DFT results

## WRuIr2 (Ama2, orthorhombic), 99Ru Mössbauer effect
r2SCAN meta-GGA results
Ru Mössbauer isomer shift with respect to ruthenium metal: -0.09 mm/s
quadrupole coupling eQV_zz at the Ru site: -0.35 mm/s
principal EFG component Vzz at the Ru site: -4.57 ×10²¹ V/m²
electric field gradient asymmetry η at the ruthenium nucleus: 0.03

## KTlRuO4 (P-1, triclinic), 99Ru Mössbauer effect
r2SCAN+rVV10 results
Ru Mössbauer isomer shift with respect to ruthenium metal: 0.38 mm/s
quadrupole coupling eQV_zz at the Ru site: -0.85 mm/s
principal EFG component Vzz at the Ru site: -11.0 ×10²¹ V/m²
electric field gradient asymmetry η at the ruthenium nucleus: 0.32

## La2RuIr3Ga4 (P-4m2, tetragonal), 99Ru Mössbauer effect
r2SCAN meta-GGA results
Ru Mössbauer isomer shift with respect to ruthenium metal: -0.39 mm/s
quadrupole coupling eQV_zz at the Ru site: 0.96 mm/s
principal EFG component Vzz at the Ru site: 12.4 ×10²¹ V/m²
electric field gradient asymmetry η at the ruthenium nucleus: 0.00

## half-Heusler HfRuSb, 99Ru Mössbauer effect
r2SCAN meta-GGA results
Ru Mössbauer isomer shift with respect to ruthenium metal: -0.24 mm/s
quadrupole coupling eQV_zz at the Ru site: 0.00 mm/s

## V3MnRu2 (P4/mmm, tetragonal), 99Ru Mössbauer effect
r2SCAN meta-GGA results
Ru Mössbauer isomer shift with respect to ruthenium metal: 0.08 mm/s
quadrupole coupling eQV_zz at the Ru site: 0.03 mm/s
principal EFG component Vzz at the Ru site: 0.36 ×10²¹ V/m²
electric field gradient asymmetry η at the ruthenium nucleus: 0.00

## CaRu2GaC (Cmcm, orthorhombic), 99Ru Mössbauer effect
r2SCAN meta-GGA results
Ru Mössbauer isomer shift with respect to ruthenium metal: -0.13 mm/s
quadrupole coupling eQV_zz at the Ru site: 0.33 mm/s
principal EFG component Vzz at the Ru site: 4.23 ×10²¹ V/m²
electric field gradient asymmetry η at the ruthenium nucleus: 0.60

## La2Ni3RuAs4 (P-4m2, tetragonal), 99Ru Mössbauer effect
r2SCAN meta-GGA results
Ru Mössbauer isomer shift with respect to ruthenium metal: -0.55 mm/s
quadrupole coupling eQV_zz at the Ru site: -0.60 mm/s
principal EFG component Vzz at the Ru site: -7.77 ×10²¹ V/m²
electric field gradient asymmetry η at the ruthenium nucleus: 0.00

## TiRuCl6 (P31m, trigonal), 99Ru Mössbauer effect
r2SCAN+rVV10 results
Ru Mössbauer isomer shift with respect to ruthenium metal: -0.72 mm/s
quadrupole coupling eQV_zz at the Ru site: 0.57 mm/s
principal EFG component Vzz at the Ru site: 7.34 ×10²¹ V/m²
electric field gradient asymmetry η at the ruthenium nucleus: 0.00